Simulation summary

Compound	Space group	Case	Theory	Remark	Result
Fd-3m CoCr2O4(100) on I4/mmm BaO2(001)	-	-	r2SCAN+rVV10	-	work of interfacial separation 0.725 J/m²; d_min (film–substrate) 1.88 angstrom; dipole potential step across the interface 1.33 eV
MgCdSi2As4	I-4	-	PBEsol+D3	without LO-TO splitting	ω_max(Γ) 402 cm^-1
NaAlTa(PO4)3	R3c	-	r2SCAN	-	hull distance 0.0 meV atom⁻¹; cohesion energy 5.90 eV per atom; density 3.77 g/cm^3; heat of formation with spin-orbit effects included -2.737 eV per atom
GaAl2BP4	P3m1	-	HSE03	-	calculated smallest valence-to-conduction band gap at the same k-point 1.357 eV
CsAg2ClF2	P21/m	-	r2SCAN+rVV10	-	V_zz at the Cl nucleus 7.30 ×10²¹ V/m²; electric field gradient asymmetry η at the chlorine nucleus 0.28; Cl NQCC (absolute value) 14.4 MHz; highest ν_NQR(Cl) 7.30 MHz
HgIn4As4Se	R3m	temp. 600 K	r2SCAN+rVV10	-	median mean free path Λ of thermal energy carriers 9.0 nm; v_median of heat-carrying phonons 1.6 km s⁻¹; thermal-conductivity-weighted median phonon lifetime 5.9 ps
GeSbSe	Pnna	temp. 600 K	r2SCAN+rVV10	-	cubic anharmonic force as a percentage of the harmonic force at classical thermal displacements 24; 4ph percentage of the scattering rate of heat-carrying modes 22; percentage contribution of tunneling to thermal conductivity 12
Ti3Sb	I4/mcm	-	r2SCAN	-	shear elastic modulus 61.2 GPa; E 156 GPa; Poisson's coefficient ν 0.27; density 6.05 g/cm^3; bulk modulus B 113 GPa; universal elastic anisotropy index 0.53